DFT results

DFT-HSE06 predicts that TiNiIrSn [I-4m2] (constrained to the TiIrRhSn lattice) (remark: doubtful: differences from other cells or methods may come from unequal k-meshes, smearings or other settings) has a frequency of the lowest Γ-point optical mode (negative values denote imaginary frequencies) of 128.2 cm^-1.
DFT-HSE06 predicts that a sodium-on-aluminum substitution in gamma′-Cu3Al (12.5% Na doping) has an electronic density of states near the Fermi level (within about 0.4 eV) of 0.247 states/eV per atom.